Simulation summary

ZrTiGeSi3 (C2) was studied in GGA-PBEsol, where its density equals 5.30 g/cm³, its energy above competing phases equals 98 meV/atom and its states at Fermi level equals 0.37 per eV per atom.

mackinawite (FeS) (P4/nmm) was studied in r²SCAN, where its density equals 3.74 g/cm³ and its cohesive energy equals 4.36 eV/atom. Experimentally, it has a density of 4.3 g/cm³ (mackinawite, natural mineral, minor Ni, calculated from X-ray cell). Experimentally, FeS (phase not stated) has a cohesive energy of 792 kJ/mol (heats of formation).